DFT results

Cd₃TeSe₂ (space group #9), (010)-oriented surface
functional: r2SCAN+rVV10
surface ionization energy: 5.82 eV

Ga₄NP₂Sb (space group #156), (112̄0)-oriented surface, slab thickness = 3.8 Å
functional: r2SCAN+D3(BJ)-ATM
surface ionization energy: 5.69 eV